Computed values

[r2SCAN] NiSrSi3 [I4mm]: net magnetic moment = 0.00 μB per formula unit
[HSE06] AlFe5Mn2 [I4/mmm] (remark: doubtful: the run may have ended in a false, metastable or unconverged electronic or spin state): net magnetic moment = 17.11 μB per formula unit
[HSE06] Ni6CoZr [P4/mmm] (remark: another spin order may be lower): net magnetic moment = 4.21 μB per formula unit
[r2SCAN] NiV2SbPo [P-6m2]: net magnetic moment = 0.00 μB per formula unit